Computed values

We ran r2SCAN+rVV10 on La₆Si₂Te₃Se [C2/m] and found that its G is 34.2 GPa, its modulus of elasticity in tension is 86.6 GPa, its Poisson's ratio ν is 0.26, its mass density is 5.88 g/cm^3, its bulk modulus B is 61.4 GPa and its universal elastic anisotropy index is 1.7.